Computed values

At the r2SCAN level, La₂Ag₂O₂SeS in P4mm shows an effective hole mass parallel to the ab plane of 0.62 m₀ and a hole effective mass along c of 1.5 m₀.
At the r2SCAN level, Ca₄Zr₃TaN₈ in R3̄m shows a zz component of the Zr electric-field-gradient tensor in its principal axis system of 3.48 ×10²¹ V/m², a η_Q(Zr) of 0.84, a magnitude of the Zr quadrupole coupling constant of 14.8 MHz, a maximum zirconium nuclear quadrupole resonance (NQR) frequency of 4.02 MHz, a zz component of the Ta electric-field-gradient tensor in its principal axis system of 1.89 ×10²¹ V/m² and a η_Q(Ta) of 0.00.
Experimentally, MnGe (B20, P213) has a saturation moment per atom of 0.95 μB (in a saturating field, 5 K, approximate; field-induced technical saturation above about 13 T, helimagnet, magnetization curves). At the r2SCAN level, MnGe in P4/mmm shows a net magnetic moment μ of 0.00 μ_B/atom.
Measurements on unstrained SiC (3C, F-43m) find a smallest direct gap of 5.8 eV (X5v-X1c critical point transition, assigned with band calculation, reflectivity). At the WC level, 3C-SiC in F-43m (+3% biaxial strain in the (111) plane) shows a calculated smallest valence-to-conduction band gap at the same k-point of 4.155 eV.